According to DFT (r2SCAN), LaNb<sub>3</sub>O<sub>9</sub> in P2<sub>1</sub>/m, monoclinic has a d<sub>NN</sub>(Nb–O) of 1.83 Å and a d<sub>NN</sub>(La–O) of 2.48 Å.
At the r²SCAN+U level, Ca<sub>2</sub>Mn(PO<sub>4</sub>)<sub>2</sub>·2H<sub>2</sub>O in P-1, triclinic shows a single-crystal elastic constant C24 of 4.8 GPa, a single-crystal elastic constant C25 of 3.6 GPa, a single-crystal elastic constant C26 of 17.2 GPa, a single-crystal elastic constant C34 of -8.3 GPa, a single-crystal elastic constant C35 of 1.0 GPa and a single-crystal elastic constant C36 of 1.9 GPa.